Calculated properties

Gd3Pt5 [No. 189] / r2SCAN / cell volume 164.8 Å³ / number of formula units Z 1
Ti5RhPt4 [No. 123] / r2SCAN / cell volume 152.5 Å³ / number of atoms in the cell 10
AgIn2AsSe2 [No. 119] / PBEsol / cell volume 332.0 Å³ / number of atoms in the cell 12 / volume per atom 27.67 Å³
scheelite-type PbMoO4 / PET-OMat-S (machine-learned potential) / cell volume 372.3 Å³ / number of formula units Z 4 / volume per atom 15.51 Å³
Sc2IrCu [No. 225] / vdW-DF3-opt1 / cell volume (16 atoms) 261.9 Å³
Nb2Se2S [No. 11] / r2SCAN / cell volume 200.1 Å³ / number of formula units Z 2 / volume per atom 20.01 Å³
HfNi2B2 [No. 139] / PBEsol / cell volume (10 atoms) 99.86 Å³
Hf2CS [No. 166] / PBEsol / cell volume (hexagonal axes, Z = 3) 176.1 Å³
Sn4Se7S [R3m] / mBEEF / cell volume (hexagonal axes) 977.9 Å³ / number of atoms in the cell 36
Li2PbI4 [No. 74] / HSE06 / cell volume 1009 Å³ / number of atoms in the cell 28
NiAs-type CrTe / r2SCAN / cell volume (Z = 2) 95.00 Å³
CuGa11Se30 [No. 1] / r²SCAN+rVV10 / cell volume (Z = 1) 1053 Å³
Ga3AlAsSb2P [No. 6] / PET-OMAD-S (machine-learned potential) / cell volume 197.8 Å³ / number of formula units Z 1
Ba2TiSnS6 [No. 148] / r2SCAN / cell volume (hexagonal axes) 716.1 Å³ / number of atoms in the cell 30 / volume per atom 23.87 Å³
NiPdO4 [P2/c] / r²SCAN+rVV10 / cell volume 112.4 Å³ / number of formula units Z 2
Fe5WSi4 [No. 123] / PBEsol / cell volume 106.7 Å³ / number of atoms in the cell 10
wurtzite GaAs [No. 186] / PBEsol / cell volume 90.65 Å³ / number of atoms in the cell 4
NaBaHgBi [F-43m] / HSE06 / cell volume 542.0 Å³ / number of atoms in the cell 16
InAlPSb [Pmm2] / LDA / cell volume 105.2 Å³ / number of formula units Z 1
Ca6PtTe2 [P-62m] / r²SCAN+rVV10 / cell volume (9 atoms) 266.6 Å³
Cu2MoCl6 [No. 146] / r²SCAN+D3(BJ) / cell volume (hexagonal axes) 588.7 Å³ / number of atoms in the cell 27
L10 TiIr / r²SCAN+SOC / cell volume 29.71 Å³ / number of atoms in the cell 2 / volume per atom 14.86 Å³
Sn2O4Se [No. 10] / r²SCAN+rVV10 / cell volume (Z = 11) 1098 Å³
Hg4ZnS2Se3 [No. 44] / AM05 / cell volume (20 atoms) 532.7 Å³
Pt7Sn3 [No. 12] / r2SCAN / cell volume 338.8 Å³ / number of formula units Z 2
Cu4Cd2Si2Te3Se5 [No. 8] / PET-MAD-S 1.6 (machine-learned potential) / cell volume (32 atoms) 796.3 Å³ / volume per atom 24.89 Å³
SrAg2S2 [I4/mmm] / BEEF-vdW / cell volume (Z = 2) 223.8 Å³
HfOsCoGa [F-43m] / r2SCAN / cell volume (16 atoms) 232.3 Å³
LaPd4Zn [No. 65] / PBEsol / cell volume 211.3 Å³ / number of formula units Z 2 / volume per atom 17.61 Å³
ZnIn2SnO6 [No. 187] / LDA / cell volume 124.0 Å³ / number of formula units Z 1
Li9Mg8Ni2 [No. 65] / r2SCAN / cell volume (76 atoms) 1377 Å³
Ta3S2 [No. 139] / rev-vdW-DF2 / cell volume 172.5 Å³ / number of formula units Z 2 / volume per atom 17.25 Å³